DFT results

In<sub>2</sub>GaNSb<sub>2</sub> (I-4m2); CHGNet 0.3.0 (machine-learned potential); unit cell volume 313.5 Å³; number of formula units Z 2
SrSiOSe<sub>2</sub> (P2<sub>1</sub>2<sub>1</sub>2<sub>1</sub>); r²SCAN; unit-cell volume 474.4 Å³; number of atoms in the cell 20
Mg<sub>3</sub>ZnO<sub>4</sub> (R-3m); rigid-ion Morse (force field); conventional cell volume (hexagonal axes, 24 atoms) 225.7 Å³
GaAl<sub>2</sub>NAs<sub>2</sub> (Cm); PET-OMat-S (machine-learned potential); volume of the unit cell 231.9 Å³; number of formula units Z 2
EuReN<sub>3</sub> (C2/c); r²SCAN; volume of the unit cell 633.6 Å³; number of atoms in the cell 40
NaMgTeI (P3m1); r2SCAN+rVV10; cell volume V (Z = 1) 132.4 Å³
MgCu2SnS4 (P-42m); GGA-PBEsol; unit cell volume (Z = 1) 161.6 Å³
CuAgIn<sub>2</sub>Se<sub>4</sub> (I-4); SevenNet-l3i5 (machine-learned potential); unit-cell volume (Z = 2) 434.9 Å³